With DFT (r2SCAN), we obtain for IrInSr<sub>2</sub>O<sub>6</sub> [Fm-3m, cubic] an energy above hull of 49 meV/atom, a cohesive energy of 5.05 eV/atom, a states at Fermi level of 0.39 per eV per atom, an unenhanced Sommerfeld coefficient of 9.2 mJ/(mol K²), a density of 7.26 g/cm³ and a formation energy with spin-orbit coupling of -2.052 eV/atom.

Calculations on CrHoO<sub>4</sub> [I4<sub>1</sub>/amd, tetragonal] with r2SCAN+U, quasi-harmonic to first order, at constant pressure, with the electrons' part, if any yield a heat capacity at constant pressure at 300 K by r2SCAN+U of 113.4 J/(mol K).

With r2SCAN, harmonic, we obtain for TaBaO<sub>3</sub> [Pm-3m, cubic] a ratio of the lowest phonon gap's upper edge to its lower (1 if there is no gap) by r2SCAN of 1.18, a zero-point energy by r2SCAN of 56.9 meV per atom and a vibrational entropy at 298 K by r2SCAN of 113.5 J/(mol K).

Calculations on VTi<sub>5</sub>C<sub>6</sub> [C2/m, monoclinic] with r2SCAN, harmonic yield a vibrational entropy at 298 K by r2SCAN of 154 J/(mol K), a highest phonon at Γ without the LO shift by r2SCAN of 749 cm⁻¹, a most imaginary phonon (negative, or 0 if there is none) by r2SCAN of 0 cm⁻¹, a lowest optical phonon at Γ (negative if imaginary) by r2SCAN of 217 cm⁻¹, a mean phonon frequency by r2SCAN of 446 cm⁻¹ and a zero-point energy by r2SCAN of 83.0 meV per atom.

Calculations on InRh<sub>4</sub>Ta<sub>3</sub> [Pmma, orthorhombic] with DFT (r2SCAN) yield an energy above hull of 69 meV/atom, a cohesive energy of 6.47 eV/atom, a states at Fermi level of 0.63 per eV per atom, an unenhanced Sommerfeld coefficient of 11.92 mJ/(mol K²), a density of 14 g/cm³ and a formation energy with spin-orbit coupling of -0.473 eV/atom.

Calculations on Pd<sub>4</sub>YLa [F-43m, cubic] with DFT (r2SCAN) yield an energy above hull of 96 meV/atom, a cohesive energy of 4.87 eV/atom, a states at Fermi level of 0.26 per eV per atom, an unenhanced Sommerfeld coefficient of 3.66 mJ/(mol K²) and a density of 9.34 g/cm³.

Calculations on rock-salt HfC with DFT (r2SCAN) yield a specific heat at 300 K of 0.201 J/(g K) and an electrons part of heat capacity of 0.2 J/(mol K).

Calculations on WTa<sub>3</sub> [P4/mmm, tetragonal] with DFT (r2SCAN) yield an isochoric heat capacity (50 K) of 36.4 J/(mol K), an isochoric heat capacity (100 K) of 74.0 J/(mol K), an isochoric heat capacity (200 K) of 92.0 J/(mol K), an isochoric heat capacity (298 K) of 96.4 J/(mol K), an isochoric heat capacity (600 K) of 98.8 J/(mol K) and an isochoric heat capacity (1000 K) of 99.6 J/(mol K).